Calculated properties

crystal, space group, theory, remark, result
"glassy Se-Sb-Ge (35 at.% Sb and 17 at.% Ge, balance Se)", -, r2SCAN+rVV10, a learned potential made the glass, mass density ρm 5.13 g cm⁻³
As₄Ba₂Ga₂Sr, C2/m, HSE06 + SOC, -, "conductivity-to-relaxation-time ratio (undoped, most conductive direction, 300 K) 0.0011 ×10¹⁸ per Ω m s; conductivity-to-relaxation-time ratio (undoped, most conductive direction, 600 K) 0.23 ×10¹⁸ per Ω m s; conductivity-to-relaxation-time ratio (undoped, most conductive direction, 900 K) 1.8 ×10¹⁸ per Ω m s; second-largest eigenvalue of the σ/τ tensor at zero doping and 300 K 0.00052 ×10¹⁸ per Ω m s; second-largest eigenvalue of the σ/τ tensor at zero doping and 600 K 0.096 ×10¹⁸ per Ω m s; second-largest eigenvalue of the σ/τ tensor at zero doping and 900 K 0.63 ×10¹⁸ per Ω m s"